First-principles data

r2SCAN+rVV10 gives amorphous C57Si22H21 at 2.175 g/cm³ (remark: a learned potential made the glass) a modulus of elasticity in tension of 143.907 GPa, an average number of nearest neighbors per atom of 3.514, a mean nearest-neighbour bond distance of 1.752 Å, an energy of formation from the elements of 0.334 eV/atom and a pressure (p) of 0.236 GPa.
r2SCAN+rVV10 predicts that a-Si$_{60}$C$_{40}$ (density 2.468 g/cm³) (remark: a learned potential made the glass) has a modulus of elasticity in tension of 176.752 GPa, a mean nearest-neighbour bond distance of 2.017 Å, an energy of formation from the elements of 0.265 eV/atom and a pressure (p) of -7.612 GPa.
r2SCAN+rVV10 gives a-Si$_{64}$C$_{29}$N$_{7}$ (density 2.428 g/cm³) (remark: a learned potential made the glass) a modulus of elasticity in tension of 161.144 GPa, a mean nearest-neighbour bond distance of 2.050 Å, an energy of formation from the elements of 0.136 eV/atom and a pressure (p) of -6.405 GPa.
r2SCAN+rVV10 predicts that amorphous N31B28H22Si19 at 2.561 g/cm³ (remark: a learned potential made the glass) has a modulus of elasticity in tension of 203 GPa, a mean nearest-neighbour bond distance of 1.685 Å, an energy of formation from the elements of -0.484 eV/atom and a pressure (p) of 8.9 GPa.
HSE predicts that Zn5TeSe4 (space group I-4m2) has a modulus of elasticity in tension of 72.3 GPa, a G of 28 GPa and a bulk modulus of 58 GPa.
r2SCAN+rVV10 gives a-B$_{56}$Si$_{22}$H$_{14}$O$_{8}$ (density 1.694 g/cm³) (remark: a learned potential made the glass) a modulus of elasticity in tension of 78.931 GPa, an average number of nearest neighbors per atom of 4.789, a mean nearest-neighbour bond distance of 1.882 Å, an energy of formation from the elements of -0.087 eV/atom and a pressure (p) of -2.449 GPa.
r2SCAN+rVV10 predicts that amorphous N31H26Si23C20 at 2.621 g/cm³ (remark: a learned potential made the glass) has a modulus of elasticity in tension of 204.266 GPa, an average number of nearest neighbors per atom of 3.456, a mean nearest-neighbour bond distance of 1.699 Å, an energy of formation from the elements of -0.490 eV/atom and a pressure (p) of 3.706 GPa.
r2SCAN+rVV10 predicts that a-Si$_{60}$C$_{22}$N$_{18}$ (density 2.381 g/cm³) (remark: a learned potential made the glass) has a modulus of elasticity in tension of 149.625 GPa, a mean nearest-neighbour bond distance of 1.994 Å, an energy of formation from the elements of -0.069 eV/atom and a pressure (p) of -6.263 GPa.
r2SCAN+rVV10 predicts that a-Si$_{61}$N$_{23}$C$_{11}$O$_{5}$ (density 2.734 g/cm³) (remark: a learned potential made the glass) has a modulus of elasticity in tension of 184.814 GPa, a mean nearest-neighbour bond distance of 1.981 Å, an energy of formation from the elements of -0.442 eV/atom and a pressure (p) of -0.163 GPa.